YNb₃S₆ (P6₃/mcm, #193), conduction-band electrons by r2SCAN with spin–orbit coupling (remark: The undoped crystal's own electrons and holes change the coefficient by 10 μV/K or more up to 10¹⁸ per cm³ at 600 K and up to 10¹⁹ at 900 K, and the second set's often at heavier doping and lower temperature too. Those values hang on the gap, and on giving electrons and holes the same relaxation time. r2SCAN usually makes a gap too narrow. HSE06 gives these bands a gap of 0.85 eV) => Seebeck coefficient at 300 K (doping 1e+18 per cm³) -502 μV/K, Seebeck coefficient at 300 K (doping 1e+19 per cm³) -306 μV/K, Seebeck coefficient at 300 K (doping 1e+20 per cm³) -130 μV/K
Imma Zn2SnO4(001) [spinel (100)] on I-42m Cu2CdSiTe4(001) by r2SCAN+rVV10 => shortest distance across 1.90 Å